Computed values

wurtzite cadmium telluride (P63mc)
functional: revPBE
unit cell volume (4 atoms): 148.5 Å³

Na3K3Zn2NiO6 (P31m)
functional: PET-OMat-S (machine-learned potential)
volume of the conventional unit cell: 331.2 Å³
number of atoms in the cell: 15

ordered Cd0.25Zn0.75O (P3m1)
functional: SevenNet-l3i5+D3(BJ) (machine-learned potential)
cell volume (8 atoms): 105.5 Å³
volume per atom: 13.19 Å³

Li2GeO3 (Aem2)
functional: DFT-PBE
conventional cell volume: 274.6 Å³
number of atoms in the cell: 24

Mg35NdB72 (P6/mmm)
functional: DFT (r2SCAN)
unit cell volume: 1045 Å³
number of formula units Z: 1

AgPS2 (C2/c)
functional: DFT (r2SCAN)
unit-cell volume (32 atoms): 713.6 Å³

hafnium oxide (Pca21)
functional: DFT-PBEsol
unit cell volume: 132.6 Å³
number of atoms in the cell: 12
volume per atom: 11.05 Å³

NpPdPb (P63/mmc)
functional: DFT-PBE
cell volume (Z = 2): 132.1 Å³

gamma-Ca2SiO4 (Pnma)
functional: DFT-PBEsol
volume of the conventional unit cell (Z = 4): 380.1 Å³

LaPO3 (R3m)
functional: DFT (r2SCAN)
cell volume V (hexagonal axes): 236.2 Å³
number of formula units Z: 3

SnTaTi2 (P4/mmm)
functional: DFT-PBEsol
conventional cell volume: 70.45 Å³
number of formula units Z: 1

Al3Ga3AsP5 (Cm)
functional: SevenNet-l3i5 (machine-learned potential)
conventional cell volume (24 atoms): 508.6 Å³

SnAlRu2 (Fm-3m)
functional: DFT (r2SCAN)
unit cell volume: 236.8 Å³
number of atoms in the cell: 16

Co12MgCu5O24 (I-4m2)
functional: r2SCAN+U
cell volume V (84 atoms): 777.8 Å³

CdPbSn2S4 (Cmmm)
functional: DFT-PBEsol
conventional cell volume (16 atoms): 368.2 Å³
volume per atom: 23.01 Å³

Sr3Sc3Ge2NbO14 (P321)
functional: hybrid DFT (HSE06)
cell volume V: 329.3 Å³
number of atoms in the cell: 23
volume per atom: 14.32 Å³

In3P2As (Pmm2)
functional: DFT (r2SCAN)
unit cell volume (12 atoms): 319.4 Å³
volume per atom: 26.62 Å³

CoBaAsO6 (P312)
functional: MACE-MPA-0+D3(BJ) (machine-learned potential)
volume of the conventional unit cell: 121.7 Å³
number of atoms in the cell: 9

iron(II,III) oxide (R-3m)
functional: DFT (r2SCAN)
volume of the conventional unit cell (hexagonal axes, 42 atoms): 438.5 Å³
volume per atom: 10.44 Å³

AgAuO2 (Pmna)
functional: rev-vdW-DF2+U
cell volume (Z = 2): 118.8 Å³

Ti2CTe2 (Fmmm)
functional: rev-vdW-DF2
volume of the conventional unit cell (20 atoms): 447.2 Å³

Mg3RuPd2In3 (P-62m)
functional: DFT (r2SCAN)
unit cell volume: 166.5 Å³
number of formula units Z: 1

BaU2N4 (Fd-3m)
functional: DFT (r2SCAN)
volume of the conventional unit cell (56 atoms): 1023 Å³

ZrTa3Si2 (Fmm2)
functional: DFT (r2SCAN)
volume of the conventional unit cell: 401.2 Å³
number of formula units Z: 4

Rh5Cr2V (I4/mmm)
functional: SevenNet-0 (machine-learned potential)
cell volume V (16 atoms): 218.7 Å³

TlPt5 (Cmmm)
functional: DFT (r2SCAN)
volume of the conventional unit cell: 195.2 Å³
number of formula units Z: 2
volume per atom: 16.26 Å³

FeRbCsCl4 (P-1)
functional: r2SCAN+U+rVV10
unit cell volume (Z = 2): 433.3 Å³

Sn2SrPbO6 (P4/mmm)
functional: DFT (r2SCAN)
unit cell volume: 134.7 Å³
number of atoms in the cell: 10

copper(II) hexafluorozirconate (P21/c)
functional: SevenNet-l3i5 (machine-learned potential)
cell volume V (Z = 2): 237.0 Å³
volume per atom: 14.81 Å³

LiSc2In (Cmcm)
functional: hybrid DFT (HSE06)
unit cell volume (Z = 4): 345.2 Å³

ordered Hg0.5Zn0.5Te (R3m)
functional: DFT (LDA)
unit cell volume (hexagonal axes, 12 atoms): 363.3 Å³

W2Ta (Fmmm)
functional: DFT-PBEsol
unit cell volume: 194.8 Å³
number of atoms in the cell: 12